Simulation summary

Ti₃Ca₂O₈ in No. 12; r2SCAN, harmonic; ratio of upper to lower edge energy of the lowest-energy phonon gap with the r2SCAN meta-GGA (taken as 1 if gapless): 1; ZPVE (r²SCAN): 69.1 meV/atom; S_vib(298 K, r2SCAN): 230 J/(mol K)
MoNi5Pt6 in Cmmm; r2SCAN; energy above hull (E_hull): 13 meV/atom; cohesive energy: 5.42 eV/atom; D(EF): 0.94 per eV per atom; bare Sommerfeld coefficient: 26.5 mJ/(mol K²); D_calc: 16.07 g/cm^3; heat of formation with spin-orbit effects included: -0.169 eV/atom
ScPdAcTe₃ in No. 11; r2SCAN+rVV10; energy above hull (E_hull): 18 meV/atom; cohesive energy: 4.76 eV/atom; D(EF): 0.04 per eV per atom; bare Sommerfeld coefficient: 0.60 mJ/(mol K²); D_calc: 7.47 g/cm^3; heat of formation with spin-orbit effects included: -1.416 eV/atom
GaAg₂CaF₈ in No. 10; r2SCAN; isochoric molar heat capacity at 50 K: 72 J/(mol K); isochoric molar heat capacity at 100 K: 145 J/(mol K); isochoric molar heat capacity at 200 K: 229 J/(mol K); isochoric molar heat capacity at 298 K: 263 J/(mol K); isochoric molar heat capacity at 600 K: 289 J/(mol K); isochoric molar heat capacity at 1000 K: 295 J/(mol K)
Zn₂PdBa₈ in No. 12; r2SCAN+rVV10; energy above hull (E_hull): 63 meV/atom; cohesive energy: 2.46 eV/atom; D(EF): 0.78 per eV per atom; bare Sommerfeld coefficient: 20.1 mJ/(mol K²); D_calc: 3.98 g/cm^3
AuPd₈Fe₂ in No. 12; r2SCAN; energy above hull (E_hull): 7 meV/atom; cohesive energy: 4.28 eV/atom; D(EF): 0.62 per eV per atom; bare Sommerfeld coefficient: 16.1 mJ/(mol K²); D_calc: 11.82 g/cm^3; heat of formation with spin-orbit effects included: -0.142 eV/atom
CdK₄As₂ in No. 166; PET-OMAD-S (machine-learned potential); average linear CTE at 300 K: 32.31 ×10⁻⁶ K⁻¹; basal-plane linear expansion coefficient α⊥ at 300 K: 4.836 ×10⁻⁶ K⁻¹; c-axis coefficient of thermal expansion (CTE) at 300 K: 87.27 ×10⁻⁶ K⁻¹; Grüneisen parameter at 300 K: 1.328; Cp(300 K): 177.24 J/(mol K); standard entropy at 298.15 K: 331.03 J/(mol K)
Sc₂ON in No. 166; r2SCAN; energy above hull (E_hull): 0.0 meV/atom; cohesive energy: 6.69 eV/atom; D(EF): 0.27 per eV per atom; bare Sommerfeld coefficient: 2.56 mJ/(mol K²); D_calc: 4.46 g/cm^3
AlNi₃Ca₂P₄ in No. 115; r2SCAN; energy above hull (E_hull): 104 meV/atom; cohesive energy: 4.37 eV/atom; D(EF): 0.30 per eV per atom; bare Sommerfeld coefficient: 7.0 mJ/(mol K²); D_calc: 4.51 g/cm^3
MoRh4Pt3 in I4/mmm; r2SCAN; energy above hull (E_hull): 28 meV/atom; cohesive energy: 5.74 eV/atom; D(EF): 0.89 per eV per atom; bare Sommerfeld coefficient: 16.80 mJ/(mol K²); D_calc: 15.66 g/cm^3; heat of formation with spin-orbit effects included: -0.188 eV/atom
AlAgLa₃ in No. 12; r2SCAN; energy above hull (E_hull): 36 meV/atom; cohesive energy: 3.92 eV/atom; D(EF): 0.88 per eV per atom; bare Sommerfeld coefficient: 10.35 mJ/(mol K²); D_calc: 6.25 g/cm^3
ordered TiS₀.₅Se₀.₅Te in No. 156, -3.6% (0001) biaxial strain; PBEsol+DMFT; Sommerfeld parameter γ: 4.146 mJ/(mol K²)
HfGe₂O₆ in No. 15; r2SCAN, harmonic, at constant volume; r2SCAN harmonic phonon heat capacity at 298 K: 162.0 J/(mol K)
Zn₂SrP₂ in No. 164; r2SCAN; phonon contribution to the entropy (T = 50 K): 14.5 J/(mol K); phonon contribution to the entropy (T = 100 K): 51.5 J/(mol K); phonon contribution to the entropy (T = 200 K): 115.0 J/(mol K); phonon contribution to the entropy (T = 298 K): 159.5 J/(mol K); phonon contribution to the entropy (T = 600 K): 243.5 J/(mol K); phonon contribution to the entropy (T = 1000 K): 306.5 J/(mol K)
Ti₂ON in No. 189, 1/1 SL; PBEsol+DMFT; Sommerfeld parameter γ: 7.684 mJ/(mol K²)
CuInO₂ (copper indium oxide) in No. 122; r2SCAN; energy above hull (E_hull): 306 meV/atom; cohesive energy: 4.04 eV/atom; D(EF): 0.40 per eV per atom; bare Sommerfeld coefficient: 3.80 mJ/(mol K²); D_calc: 6.32 g/cm^3
Al₆Sc₅Y in No. 71; r2SCAN; energy above hull (E_hull): 27 meV/atom; cohesive energy: 4.27 eV/atom; D(EF): 0.35 per eV per atom; bare Sommerfeld coefficient: 10.0 mJ/(mol K²); D_calc: 3.32 g/cm^3
Na₂PbO₂ (sodium plumbite) in No. 60; r2SCAN; isochoric molar heat capacity at 50 K: 30.5 J/(mol K); isochoric molar heat capacity at 100 K: 60.5 J/(mol K); isochoric molar heat capacity at 200 K: 95.5 J/(mol K); isochoric molar heat capacity at 298 K: 109.0 J/(mol K); isochoric molar heat capacity at 600 K: 120.5 J/(mol K); isochoric molar heat capacity at 1000 K: 123.0 J/(mol K)
a-BN:H (46 at.% B, 27 at.% N and 27 at.% H, 2.744 g/cc); r2SCAN+rVV10 (remark: a learned potential made the glass; the glass is under strong stress); vibrational entropy S_vib at 300 K: 0.523 k_B per atom; zero-point energy: 195 meV/atom
BiCuHf₂ in No. 11; r2SCAN; energy above hull (E_hull): 74 meV/atom; cohesive energy: 4.87 eV/atom; D(EF): 0.60 per eV per atom; bare Sommerfeld coefficient: 5.64 mJ/(mol K²); D_calc: 12.64 g/cm^3; heat of formation with spin-orbit effects included: -0.126 eV/atom
NiTa₃ in No. 223; PBEsol+DMFT; Sommerfeld parameter γ: 8.596 mJ/(mol K²)
ScCuTlSe₃ in No. 11; r2SCAN+rVV10; energy above hull (E_hull): 33 meV/atom; cohesive energy: 4.14 eV/atom; D(EF): 0.44 per eV per atom; bare Sommerfeld coefficient: 6.24 mJ/(mol K²); D_calc: 6.28 g/cm^3; heat of formation with spin-orbit effects included: -0.978 eV/atom
PtLa₃N in No. 62; r2SCAN; energy above hull (E_hull): 0.0 meV/atom; cohesive energy: 5.63 eV/atom; D(EF): 0.84 per eV per atom; bare Sommerfeld coefficient: 9.90 mJ/(mol K²); D_calc: 8.40 g/cm^3; heat of formation with spin-orbit effects included: -1.170 eV/atom
CoAuO2 in P63/mmc; r2SCAN+U; isochoric molar heat capacity at 50 K: 13.2 J/(mol K); isochoric molar heat capacity at 100 K: 29.2 J/(mol K); isochoric molar heat capacity at 200 K: 55.6 J/(mol K); isochoric molar heat capacity at 298 K: 72.8 J/(mol K); isochoric molar heat capacity at 600 K: 91.6 J/(mol K); isochoric molar heat capacity at 1000 K: 96.4 J/(mol K)
HfTi2Ga in P4/mmm; r2SCAN; energy above hull (E_hull): 74 meV/atom; cohesive energy: 4.94 eV/atom; D(EF): 0.74 per eV per atom; bare Sommerfeld coefficient: 7.00 mJ/(mol K²); D_calc: 8.16 g/cm^3; heat of formation with spin-orbit effects included: -0.300 eV/atom
GdYW2Si2C in Cm; r2SCAN; energy above hull (E_hull): 0.0 meV/atom; cohesive energy: 6.44 eV/atom; D(EF): 0.25 per eV per atom; bare Sommerfeld coefficient: 4.20 mJ/(mol K²); D_calc: 9.13 g/cm^3; heat of formation with spin-orbit effects included: -0.577 eV/atom
AuCaSi in No. 62; r2SCAN; energy above hull (E_hull): 42 meV/atom; cohesive energy: 4.09 eV/atom; D(EF): 0.39 per eV per atom; bare Sommerfeld coefficient: 2.79 mJ/(mol K²); D_calc: 7.31 g/cm^3; heat of formation with spin-orbit effects included: -0.728 eV/atom
SnPt₅Mg in No. 123; r2SCAN; energy above hull (E_hull): 46 meV/atom; cohesive energy: 5.29 eV/atom; D(EF): 0.59 per eV per atom; bare Sommerfeld coefficient: 9.66 mJ/(mol K²); D_calc: 15.61 g/cm^3; heat of formation with spin-orbit effects included: -0.483 eV/atom
Cu₄Mg₂Sr in No. 140; r2SCAN; energy above hull (E_hull): 61 meV/atom; cohesive energy: 3.02 eV/atom; D(EF): 0.44 per eV per atom; bare Sommerfeld coefficient: 7.28 mJ/(mol K²); D_calc: 5.02 g/cm^3
Fe₉Nb₂La in No. 166; r2SCAN; energy above hull (E_hull): 85 meV/atom; cohesive energy: 4.83 eV/atom; D(EF): 0.75 per eV per atom; bare Sommerfeld coefficient: 21.4 mJ/(mol K²); D_calc: 7.92 g/cm^3
CuMgYP₂ in No. 156; r2SCAN; isochoric molar heat capacity at 50 K: 27.5 J/(mol K); isochoric molar heat capacity at 100 K: 65.0 J/(mol K); isochoric molar heat capacity at 200 K: 101.0 J/(mol K); isochoric molar heat capacity at 298 K: 112.5 J/(mol K); isochoric molar heat capacity at 600 K: 121.5 J/(mol K); isochoric molar heat capacity at 1000 K: 123.5 J/(mol K)
Ni₄NdSi in No. 65; PBEsol+DMFT; Sommerfeld parameter γ: 12.030 mJ/(mol K²)